Computed values

Calculations on C1 O4 Si1 (C2221) with GGA-PBE yield a volume of the unit cell (Z = 4) of 253.5 Å³.
Calculations on LiCuHfBr6 (R3) with optB88-vdW yield a unit cell volume (hexagonal axes) of 731.5 Å³ and a number of atoms in the cell of 27.